magnesium phosphide in No. 164 was studied in DFT-r2SCAN, where its volume of the conventional unit cell (5 atoms) equals 96.69 Å³.

Within DFT-r2SCAN, Y2MoN4 in P21/c is found to have a volume of the conventional unit cell (Z = 4) of 392.0 Å³.

hafnium diarsenide in No. 129 was studied in OFR2, where its volume of the conventional unit cell equals 111.1 Å³, its number of atoms in the cell equals 6 and its volume per atom equals 18.52 Å³.

Within PW91, indium vanadate in No. 88 is found to have a volume of the conventional unit cell of 275.3 Å³ and a number of atoms in the cell of 24.

Within DFT-r2SCAN, HfZr2Fe2Co7 in C2 is found to have a volume of the conventional unit cell (Z = 2) of 323.1 Å³ and a volume per atom of 13.46 Å³.

Within DFT-r2SCAN, Sc4NiIr3 in No. 139 is found to have a volume of the conventional unit cell of 262.1 Å³ and a number of formula units Z of 2.

Within r2SCAN+U, Mn7Fe16O32 in No. 2 is found to have a volume of the conventional unit cell (Z = 1) of 612.7 Å³.

Within DFT-PBE, ordered Al0.5In1.5O3 in No. 146 is found to have a volume of the conventional unit cell (hexagonal axes) of 359.1 Å³, a number of atoms in the cell of 30 and a volume per atom of 11.97 Å³.